We ran r2SCAN+rVV10 on HgGa2I2 (R-3m) and found that its single-layer electron affinity is 3.88 eV, its layer thickness z_max − z_min from atomic coordinates is 6.17 Å, its relaxation strain of the exfoliated layer is -0.3 %, its bulk layer spacing d is 9.45 Å and its shortest interlayer contact distance d_min is 4.19 Å.